{"compound": "Gd2Pd2Pb", "space_group": "P4/mbm", "method": "r²SCAN", "total magnetic moment [μB per formula unit]": 0.00}
{"compound": "Ba3BiO", "space_group": "Pm-3m, #221", "method": "GGA-PBE", "M_tot [μB per formula unit]": 0.00}